HSE06 gives VLi2KS4 [Ama2] a calculated min. direct gap of 2.45 eV and a calculated band gap with SOC of 2.45 eV.
r2SCAN's bands fitted to HSE06's (with spin-orbit coupling) gives mercury(II) hydroxide fluoride (Hg(OH)F) [P2_12_12_1] an electronic band gap used (HSE06 hybrid functional, spin-orbit effects included) of 3.12 eV.
r2SCAN predicts that Pd2Y3 [R-3] has a 400–700 nm absorption cross section per volume of a sphere in water in the small-particle limit of 25 μm²/μm³ and a 700–1350 nm absorption cross section per volume of a sphere in water in the small-particle limit of 5.6 μm²/μm³.
r2SCAN+rVV10 with HSE06 band edges predicts that O on the Se site in barium hexaselenohypodiphosphate (Ba2P2Se6) [P2_1/c] (4e Wyckoff site, (x, y, z) = (0.15, 0.2, 0.96)) (remark: further charges may be stable) has a number of unpaired electrons per defect of charge +1 of 1 and a number of unpaired electrons per defect of charge 0 of 0.00.
G0W0 with the Bethe-Salpeter equation (from r2SCAN) gives RbCaF3 [Pm-3m] (remark: estimated for the indirect exciton, with the direct one at 9.84 eV) a calculated G0W0+BSE optical gap of 9.70 eV. Experiment gives RbCaF3 (Pm-3m) a band gap of 10.8 eV (perovskite, impurity luminescence excitation spectrum).
HSE06 gives UZnCsSe3 [Cmcm] a calculated min. direct gap of 1.34 eV.
HSE06 predicts that the (10-13) facet of InGeSe3 [P-31m] (outermost layer Se, subsurface Se, Ge (out of GeSe), Se (out of GeSe), In, Se and Se, from the bulk band edges) has a surface IP of 6.21 eV.
r2SCAN+rVV10 predicts that Bi5YLa3 [P6_3/mcm] has a G of 29.5 GPa, a Young's modulus of 75.5 GPa, a lateral contraction ratio ν of 0.28, a theoretical density of 9.13 g/cm³, a bulk modulus of 57.4 GPa and an elastic anisotropy index Aᵁ of 0.09.
r2SCAN predicts that MoSc2 [C2/m] has a single-crystal elastic constant C11 of 143 GPa, a single-crystal elastic constant C12 of 48.0 GPa, a single-crystal elastic constant C13 of 50.1 GPa, a single-crystal elastic constant C22 of 168 GPa, a single-crystal elastic constant C23 of 49.8 GPa and a single-crystal elastic constant C33 of 128 GPa.
r2SCAN gives the (010) facet of Mg3Rb4H10 [Cmce] (outermost layer RbH, subsurface Mg) a specific surface energy of 0.23 J/m^2.
r2SCAN+U gives CrNi2CuO6 [P-1] a theoretical density of 5.18 g/cm³ and a signed distance to the hull of all other phases (positive above) of 37 meV/atom.
r2SCAN predicts that NbAmEuSrO6 [P-1] has a formation energy relative to the convex hull of 11 meV/atom, an energy of cohesion of 6.16 eV per atom, a theoretical density of 7.68 g/cm³ and an energy of formation including the spin-orbit interaction of -3.203 eV per atom.
r2SCAN+rVV10 predicts that PdAu2Bi4 [C2/m] has a Pd 4d partial density of states at the Fermi level per eV per Pd atom of 0.29, an Au 5d partial density of states at the Fermi level per eV per Au atom of 0.12, a Bi 6s partial density of states at the Fermi level per eV per Bi atom of 0.040 and a Bi 6p partial density of states at the Fermi level per eV per Bi atom of 0.64.
r2SCAN gives HfZrTiPd4As4 [Pm] (remark: metallic, and in good metals electrons carry most of the heat) a Pugh ratio (K/G) of 2.43, a vl of 4.86 km/s, a shear-wave speed cs of 2.50 km/s, a vm of 2.80 km/s, a θD of 321 K and a minimum phonon thermal conductivity of 0.81 W/(m·K).
HSEsol predicts that BeHg3Mg8Se12 [P1] has a magnetic moment of 0.00 μB/atom.
rSCAN gives Pb3Zn2S5 [R-3m] a calculated band gap of 0.47 eV.